DFT results

Ti3SnO8 (space group Immm, no. 71) by DFT-PBEsol => cell volume V 259.2 Å³, number of formula units Z 2
ScNi2 (space group Fd-3m, no. 227) by DFT-PBEsol => cell volume V (Z = 8) 316.3 Å³, volume per atom 13.18 Å³
Ta2Nb2NiPd (space group P4mm) by DFT (LDA) => volume of the unit cell 93.29 Å³, number of formula units Z 1
GaN by PBEsol+D3 => unit cell volume 45.39 Å³, number of formula units Z 2
TaWB (space group Cmcm) by DFT-r2SCAN => volume of the unit cell (Z = 4) 154.7 Å³
Mg3P2 (space group C2/m, no. 12) by SevenNet-l3i5 (machine-learned potential) => unit cell volume (Z = 6) 605.5 Å³
Ti3NbC4 (space group R-3m) by optB88-vdW => conventional cell volume (hexagonal axes, 24 atoms) 251.6 Å³, volume per atom 10.48 Å³
MgV2S2O4 (space group C2/m) by PET-OMAD-S (machine-learned potential) => unit cell volume (Z = 2) 275.9 Å³
Ta3Ge2Si (space group P-3m1, no. 164) by DFT (LDA) => volume of the conventional unit cell (Z = 1) 101.6 Å³
TaVNb2O10 (space group Cm, no. 8) by DFT-r2SCAN => unit cell volume 371.4 Å³, number of atoms in the cell 28, volume per atom 13.26 Å³
ThRuSn (space group Pnma, no. 62) by DFT-r2SCAN => unit cell volume 273.7 Å³, number of formula units Z 4
Ag4SnGeSe2Te4 (space group Cm, no. 8) by PET-MAD-S 1.6 (machine-learned potential) => conventional cell volume 732.8 Å³, number of atoms in the cell 24, volume per atom 30.53 Å³
MgCoAs (space group Pnma) by DFT-PBEsol => volume of the unit cell (12 atoms) 171.8 Å³
Zn2As2O7 (space group C2/m) by DFT-r2SCAN => unit-cell volume (Z = 2) 261.6 Å³
YScAl2O6 (space group P2_1/c, no. 14) by MACE-MPA-0 (machine-learned potential) => volume of the conventional unit cell 235.3 Å³, number of atoms in the cell 20, volume per atom 11.77 Å³
GeBi2Te4 (space group R-3m, no. 166) by r2SCAN+rVV10 => volume of the conventional unit cell (hexagonal axes) 682.5 Å³, number of atoms in the cell 21
NbTaMo4 (space group Cmmm, no. 65) by DFT-r2SCAN => volume of the conventional unit cell 196.0 Å³, number of formula units Z 2
Ti3Mo5N8 (space group Pmm2, no. 25) by DFT-r2SCAN => unit-cell volume 158.1 Å³, number of formula units Z 1
SrRhZn (space group Imma, no. 74) by DFT-PBEsol => volume of the unit cell 228.5 Å³, number of formula units Z 4, volume per atom 19.04 Å³
Al4PAs2Sb (space group R3m, no. 160) by DFT-HSE06 => volume of the conventional unit cell (hexagonal axes) 571.0 Å³, number of formula units Z 3
GaAl2P2Sb (space group I-4m2, no. 119) by vdW-DF-cx => unit cell volume (Z = 2) 284.0 Å³
Co2AgSn4 (space group R-3m) by r2SCAN+rVV10 => unit cell volume (hexagonal axes, Z = 3) 404.5 Å³
HfZr2MoN4 (space group P2/m, no. 10) by DFT-r2SCAN => unit-cell volume (8 atoms) 91.63 Å³
PtPdNi2 (space group R3m, no. 160) by PET-OMat-S (machine-learned potential) => unit cell volume (hexagonal axes, 12 atoms) 160.4 Å³, volume per atom 13.37 Å³
CsGeB3O7 (space group Pna2_1, no. 33) by DFT-HSE06 => unit cell volume 682.6 Å³, number of atoms in the cell 48
HfNi4P2 (space group P42/mnm) by DFT-r2SCAN => cell volume V 166.7 Å³, number of atoms in the cell 14
Cs2SrSn2S4 (space group C2/m, no. 12) by PET-OMat-S (machine-learned potential) => conventional cell volume 604.9 Å³, number of atoms in the cell 18, volume per atom 33.61 Å³
hexagonal close-packed Tb by DFT-r2SCAN => unit cell volume 65.80 Å³, number of atoms in the cell 2
AuZn2Ge (space group P63/mmc) by DFT-PBEsol => conventional cell volume (Z = 2) 137.0 Å³, volume per atom 17.12 Å³
Mo (space group P6_3/mmc, no. 194) by DFT-PBE => volume of the unit cell 32.28 Å³, number of atoms in the cell 2, volume per atom 16.14 Å³
Ba2LaTaO6 (space group C2/m, no. 12) by DFT-r2SCAN => cell volume V 323.8 Å³, number of formula units Z 2
Cs3Mo2F9 (space group P6_3/mmc, no. 194) by r2SCAN+U => conventional cell volume 580.2 Å³, number of formula units Z 2, volume per atom 20.72 Å³